Compound  Symmetry  Theory  Result
Ni4GeSi  Pmn21  DFT (PBEsol)  conventional cell volume 132.6 Å³; number of formula units Z 2
Ni4ErAs2  #136  r2SCAN meta-GGA  cell volume 191.5 Å³; number of formula units Z 2; volume per atom 13.68 Å³
trigonal In$_{6}$Se$_{5}$S  P3m1  r²SCAN+D3(BJ)  volume of the conventional unit cell (12 atoms) 348.1 Å³
spinel tritin tetranitride  Fd$\bar{3}$m  PBE+D3  cell volume V 779.3 Å³; number of formula units Z 8
monoclinic CsGeH$_{3}$  P2$_{1}$/m  r2SCAN meta-GGA  unit-cell volume (10 atoms) 218.4 Å³; volume per atom 21.84 Å³
tetragonal copper magnesium tin selenide (Cu$_{2}$MgSnSe$_{4}$)  I$\bar{4}$  r²SCAN+rVV10  conventional cell volume (Z = 2) 379.0 Å³
Ag2SrO2  P-3m1  BLYP  unit cell volume (5 atoms) 87.01 Å³
melilite Sr$_{2}$CoSi$_{2}$O$_{7}$  -  r²SCAN+U  unit cell volume (24 atoms) 333.6 Å³
hexagonal La$_{3}$Pt$_{2}$CuIn$_{3}$  P$\bar{6}$2m  HSE06 hybrid DFT  volume of the unit cell 214.5 Å³; number of formula units Z 1
rhombohedral LaH$_{2}$I  R$\bar{3}$m  HSE06+D3(BJ)  unit cell volume (hexagonal axes) 468.9 Å³; number of atoms in the cell 24; volume per atom 19.54 Å³
monoclinic MnFeP$_{2}$  P2$_{1}$/m  r2SCAN meta-GGA  cell volume 94.64 Å³; number of formula units Z 2
TiV2SiC4  P3m1  r2SCAN meta-GGA  volume of the unit cell (8 atoms) 92.06 Å³
orthorhombic lutetium tellurate (Lu$_{2}$TeO$_{6}$)  P2$_{1}$2$_{1}$2$_{1}$  r2SCAN meta-GGA  cell volume 454.7 Å³; number of atoms in the cell 36
tetragonal TiRh$_{5}$  P4/mmm  r2SCAN meta-GGA  conventional cell volume 166.6 Å³; number of atoms in the cell 12
orthorhombic Sc$_{4}$Sb$_{3}$S  Cmmm  DFT (PBEsol)  unit cell volume 361.4 Å³; number of atoms in the cell 16
rhombohedral CsRb$_{2}$Au$_{3}$As$_{2}$  R$\bar{3}$m  OFR2  unit-cell volume (hexagonal axes, 24 atoms) 717.1 Å³